DFT results

C (Fd-3m), Pd on C's site, in the growth that favours it most
functional: r2SCAN with HSE06 band edges
formation energy with Fermi level in mid gap: 12.25 eV

GaVO3 (Cmcm)
functional: r2SCAN+U
largest spin moment within a sphere: 1.58 μB

PtCu2Zn (P4/mmm)
functional: r2SCAN
permittivity at 633 nm (ε1): -13
permittivity at 633 nm (ε2): 20

Cs2Mg2S3 (C2/m)
functional: r2SCAN+rVV10
quadrupole coupling size (Mg): 4.41 MHz
highest NQR line (Mg): 1.18 MHz

BaBi3 (Pm-3m), (100) face, top layer half a plane of Bi, then BaBi
functional: r2SCAN+rVV10
outer atoms move out from slab middle (Bi): 0.11 Å

CuSiON (Pmc2_1)
functional: HSE06
calculated least direct gap: 2.67 eV
density: 4.05 g/cm³
energy above competing phases: 88 meV/atom

C12H8N4NiO2 (P21/c)
functional: r2SCAN+rVV10
bulk modulus: 30 GPa

Ta2RuPd6 (C2/m)
functional: r2SCAN
interband ε2 (3 eV): 22
interband ε2 (5 eV): 9.2

CuMg2InTe4 (I-42m)
functional: r2SCAN+rVV10
net magnetic moment: 0.00 μB per atom

(As0.3665Sb0.6335)2Te3 (R-3m), chemically disordered alloy
functional: r2SCAN+rVV10
volume: 31.4 Å³ per atom

Sr6ZrO8 (Fm-3m), Pm_Sr defect, at the chemical potential limit most favorable to the defect
functional: r2SCAN with HSE06 band edges
remark: further charges may be stable
formation energy with Fermi level in mid gap: -1.41 eV

AcAgOSe (P4/nmm), (103) face
functional: r2SCAN
surface energy: 0.73 J/m²

Cs2NaAsO4 (P21/m), at 300 K
functional: r2SCAN
frequency below which heat is carried in 100 nm grains (50%): 34 cm-1
frequency below which heat is carried in 100 nm grains (90%): 114 cm-1

CaVMnP2 (I-4m2)
functional: PET-OMat-S (machine-learned potential)
formation energy: -0.81 eV per atom

Cs2KTl3F6 (C2/m)
functional: r2SCAN
energy above hull: 38 meV/atom
cohesive energy: 3.49 eV/atom
density: 6.15 g/cm³
formation energy with spin-orbit coupling: -2.301 eV/atom

Cs2Ga7Te (P6_3mc)
functional: r2SCAN+rVV10
density: 5.11 g/cm³
energy above competing phases: -1 meV/atom
cohesive energy: 2.92 eV/atom
states at Fermi level: 0.17 per eV per atom

LaMnC2 (Amm2)
functional: r2SCAN
mean Bader basin volume (La): 20.4 Å³
mean Bader basin volume (Mn): 13.5 Å³
mean Bader basin volume (C): 12.3 Å³

In3AlO6 (R-3), F_O defect, frac. coords [0.02, 0.2, 0.4], Wyckoff symbol 18f
functional: r2SCAN with HSE06 band edges
remark: further charges may be stable
transition level above valence band (+1/0): 3.31 eV
transition level below conduction band (+1/0): 0.03 eV

CaAu3Ga4 (P4/mmm)
functional: r2SCAN
bulk modulus: 84 GPa

SiN2 (Pa-3)
functional: r2SCAN+rVV10
volume: 7.3 Å³ per atom

YInGaSn (Pmmm)
functional: r2SCAN
electrons per atom (filled shells, Ga 4s): 1.3
band centre from the Fermi level (filled shells, Ga 4s): -5.54 eV
electrons per atom (filled shells, Ga 4p): 1.9
band centre from the Fermi level (filled shells, Ga 4p): -3.06 eV
electrons per atom (filled shells, Sn 5s): 1.3
band centre from the Fermi level (filled shells, Sn 5s): -7.40 eV

rock-salt LiI(111) with a hexagonal MoSe2(0001) overlayer, coincidence cell 2
functional: r2SCAN+rVV10 with HSE06 band edges
valence offset (film less substrate): 0.286 eV
conduction offset (film less substrate): -3.28 eV

YbAgF4 (I4/mcm)
functional: HSE06
calculated band gap: 3.79 eV

C22H30MnN12O8 (P-1)
functional: r2SCAN+rVV10
calculated least direct gap: 1.86 eV

SrMo3O6(PO4)2 (P21/m), at 600 K
functional: r2SCAN+U
median speed (heat carriers): 2.5 km/s
median lifetime (heat carriers): 1.9 ps

CdAu2Br4 (I-42m)
functional: r2SCAN + spin-orbit coupling
valence spin splitting: 9 meV
valence spin splitting coefficient α: 0.21 eV Å
conduction spin splitting: 0.00 meV
conduction spin splitting coefficient α: 0.10 eV Å

HgInPSe (R3m), absolute temperature 300 K
functional: r2SCAN+rVV10
frequency below which heat is carried (50%): 57 cm-1
frequency below which heat is carried (90%): 91 cm-1

Cd3ZnSe4 (R3m)
functional: r2SCAN
hole mass (harmonic mean over directions): 0.253 m_e
shear modulus (Hill average): 17.19 GPa
Young's modulus (Hill average): 46.61 GPa
elastic constant C11: 79.53 GPa
elastic constant C12: 40.48 GPa

β-Ga2O3 (C2/m), Al on Ga's site next to N on O's site
functional: r2SCAN
remark: Al_Ga–N_O(+4) has rearranged away from the named sites; the host may rearrange around Al_Ga–N_O(+4)
binding energy (positive if they attract) (Al_Ga(0) + N_O(+4) → Al_Ga–N_O(+4)): -0.06 eV

Sr11Re4O24 (I4_1/a)
functional: r2SCAN
energy above hull: 0.0 meV/atom
cohesive energy: 5.73 eV/atom
density: 6.31 g/cm³
formation energy with spin-orbit coupling: -2.697 eV/atom

Ba2Au (P-3m1)
functional: HSE06
lowest optical phonon at the zone centre (negative if imaginary): 57.00 cm⁻¹

Fe5Ni6Al (Immm)
functional: MACE-MPA-0 (machine-learned potential)
formation energy: -0.14 eV per atom